DFT results

We ran r2SCAN on WTi [Amm2] and found that its superconducting pairing gap is 0.25 meV, its relative variation of the superconducting energy gap Δ is 38 %, its London penetration depth λ<sub>L</sub> is 54 nm, its coherence length in the superconducting state is 210 nm, its phonon-enhanced Sommerfeld coefficient is 6.4 mJ/(K² mol of formula units) and its D(E<sub>F</sub>) including both spins is 0.90 per eV per atom.